Simulation summary

[r2SCAN+rVV10] BiTiS3 in Pnma, No. 62: magnetization M = 0.20 μ_B/atom